Computed values

Ti$_5$Si$_3$/In$_2$AsP(001) interface; r²SCAN; interface energy: 0.0365 J/m²
LaGa$_2$/N-terminated diamond(110) interface; r²SCAN; interface energy: 4.63 J/m²
HfN/β-Ga$_2$O$_3$(010) interface; r²SCAN; interface energy: 0.20 J/m²
V$_2$AlC/Ge(100) interface; r²SCAN; interface energy: 0.85 J/m²